Ge$_{2}$Li$_{2}$Mg$_{3}$Se$_{8}$ (space group P2$_{1}$/m) by r²SCAN → total spin moment 0.00 μB/formula unit